With r2SCAN, we obtain for In₆O₉PtSi₂ (Fm-3m, cubic) a vib. entropy (50 K) of 36 J/(mol K), a vib. entropy (100 K) of 122 J/(mol K), a vib. entropy (200 K) of 288 J/(mol K), a vib. entropy (298 K) of 416 J/(mol K), a vib. entropy (600 K) of 688 J/(mol K) and a vib. entropy (1000 K) of 905 J/(mol K).
Calculations on Nb2Ru (I4/mmm) with PBEsol+DMFT yield an electronic specific heat coefficient Cel/T of 8.043 mJ/(mol K²).
Calculations on InIr₅Sc₄ (P4/mmm, tetragonal) with r2SCAN yield a formation energy relative to the convex hull of 24 meV/atom, a cohesive energy per atom of 6.36 eV atom⁻¹, a density of states at the Fermi energy of 0.15 per eV per atom, a band-structure Sommerfeld coefficient γ_band of 3.5 mJ/(mol K²), a ρ of 12.57 g cm⁻³ and a spin-orbit-corrected formation energy per atom of -0.923 eV atom⁻¹.
With r2SCAN, we obtain for Al₃Ti₅Zn (P6₃/mcm, hexagonal) a formation energy relative to the convex hull of 29 meV/atom, a cohesive energy per atom of 4.31 eV atom⁻¹, a density of states at the Fermi energy of 0.59 per eV per atom, a band-structure Sommerfeld coefficient γ_band of 12.60 mJ/(mol K²) and a ρ of 4.40 g cm⁻³.
With r2SCAN, harmonic, we obtain for YGaN2 (Pna21) a r2SCAN vibrational entropy at 298 K of 80.8 J/(mol K), a r2SCAN maximum zone-center phonon frequency without the nonanalytic correction of 670 cm-1, a r²SCAN minimum phonon frequency (negative if imaginary, otherwise set to 0) of 0 cm-1, a lowest Γ-point optical phonon frequency (r2SCAN, negative if imaginary) of 99 cm-1, a first moment of the normalized r2SCAN phonon density of states of 351 cm-1 and a zero-point energy (ZPE) calculated with r2SCAN of 65.3 meV/atom.
Calculations on Al₃FeSc₄ (P4/mmm, tetragonal) with r2SCAN yield a formation energy relative to the convex hull of 35 meV/atom, a cohesive energy per atom of 4.31 eV atom⁻¹, a density of states at the Fermi energy of 0.55 per eV per atom, a band-structure Sommerfeld coefficient γ_band of 10.32 mJ/(mol K²) and a ρ of 3.54 g cm⁻³.
With PBEsol+DMFT, we obtain for AlMoNiTa (F-43m, cubic) an electronic specific heat coefficient Cel/T of 3.400 mJ/(mol K²).
With PBEsol+DMFT, we obtain for AlC₃Cr₆Ga₂ (C2/m, monoclinic) an electronic specific heat coefficient Cel/T of 54.65 mJ/(mol K²).
With r2SCAN, we obtain for Mg₃O₆W (R-3, rhombohedral) a vib. entropy (50 K) of 8 J/(mol K), a vib. entropy (100 K) of 34 J/(mol K), a vib. entropy (200 K) of 105 J/(mol K), a vib. entropy (298 K) of 171 J/(mol K), a vib. entropy (600 K) of 318 J/(mol K) and a vib. entropy (1000 K) of 438 J/(mol K).
Calculations on GaNi₇ (Fm-3m, cubic) with r2SCAN yield a formation energy relative to the convex hull of 17 meV/atom, a cohesive energy per atom of 4.55 eV atom⁻¹, a density of states at the Fermi energy of 1.05 per eV per atom, a band-structure Sommerfeld coefficient γ_band of 19.84 mJ/(mol K²) and a ρ of 9.23 g cm⁻³.
With r2SCAN, we obtain for ErNiAl4 (Cmcm) a formation energy relative to the convex hull of 0.0 meV/atom, a density of states at the Fermi energy of 0.31 per eV per atom, a band-structure Sommerfeld coefficient γ_band of 4.44 mJ/(mol K²) and a ρ of 5.51 g cm⁻³.
With r2SCAN, we obtain for V2Rh5Si (Pbam) a formation energy relative to the convex hull of 0.0 meV/atom, a cohesive energy per atom of 5.75 eV atom⁻¹, a density of states at the Fermi energy of 0.76 per eV per atom, a band-structure Sommerfeld coefficient γ_band of 14.32 mJ/(mol K²) and a ρ of 10.03 g cm⁻³.